At the DFT-r2SCAN level, Ba3In4Al2 (space group C2/m) shows a formation energy from the elements of -0.5 eV atom⁻¹.
At the DFT-r2SCAN level, Ba2MgSn (space group Fm-3m, no. 225) shows a formation energy from the elements of -0.5 eV atom⁻¹.
According to DFT-r2SCAN, Al3Cu7La2 (space group P2/m, no. 10) has a formation energy from the elements of -0.3 eV atom⁻¹.
According to r2SCANh, monoclinic B2S3 has a formation energy from the elements of -0.5 eV atom⁻¹. Measurements on it find a formation enthalpy of -60.4 kcal/mol (298.15 K, crystalline).
At the r2SCAN+rVV10 level, As2NiW (space group P63/mmc, no. 194) shows a formation energy from the elements of -0.2 eV atom⁻¹.
According to DFT-HSE06, AgNi2Sn4 (space group R-3m, no. 166) (remark: doubtful: it includes the strain energy of another functional's geometry) has a formation energy from the elements of -0.2 eV atom⁻¹.
According to DFT-r2SCAN, F2K3Np2O5 (space group I4/mmm, no. 139) has a formation energy from the elements of -3.1 eV atom⁻¹.
According to r2SCAN+rVV10, C10H9AgF3N3O3S (space group P-1, no. 2) has a formation energy from the elements of -0.4 eV atom⁻¹.
According to revTPSS, BrF2KPb (space group Cmcm, no. 63) (remark: doubtful: it includes the strain energy of another functional's geometry) has a formation energy from the elements of -2.2 eV atom⁻¹.
According to DFT-HSE06, RbBaP (space group F-43m) has a formation energy from the elements of -0.7 eV atom⁻¹.
According to r2SCAN+rVV10, Ta2NbSnSe8 (space group Pmm2) has a formation energy from the elements of -0.7 eV atom⁻¹.
According to DFT-r2SCAN, Al2Cu3O6Y (space group C2/m, no. 12) has a formation energy from the elements of -2.3 eV atom⁻¹.